Ba2Co3N2 [Cmce]; DFT (r2SCAN); energy separation to the next valence band of the same spin: 0.25 eV
C₈H₁₂Cl₄FeN₆ [P-1, triclinic]; r2SCAN+rVV10; energy separation to the next valence band of the same spin: 1.05 eV
KPdCr₂O₈ [P-3, trigonal]; DFT (r2SCAN); energy separation to the next valence band of the same spin: 0.90 eV
SrCr₃Ti₄O₁₂ [Im-3, cubic]; r2SCAN+U; energy separation to the next valence band of the same spin: 0.00 eV
Ca5AgO6 [C2/m]; DFT (r2SCAN); energy separation to the next valence band of the same spin: 0.15 eV
CsBeMnS₃ [Cmcm, orthorhombic]; DFT (r2SCAN); energy separation to the next valence band of the same spin: 0.00 eV
RbMnScTe₃ [Cmcm, orthorhombic]; r2SCAN+rVV10; energy separation to the next valence band of the same spin: 0.07 eV
KGdO₂ [R-3m, rhombohedral]; DFT (r2SCAN); energy separation to the next valence band of the same spin: 0.00 eV
CaLaMnTiO6 [Pc]; r2SCAN+U; energy separation to the next valence band of the same spin: 0.00 eV
Rb2Cu2PuSe4 [C2/m]; r2SCAN+rVV10; energy separation to the next valence band of the same spin: 0.05 eV
Pr6RuBr10 [P-1]; r2SCAN+rVV10; energy separation to the next valence band of the same spin: 0.09 eV
MgMn₄Ta₄Nb₄O₂₄ [P1, triclinic]; r2SCAN+U; energy separation to the next valence band of the same spin: 0.10 eV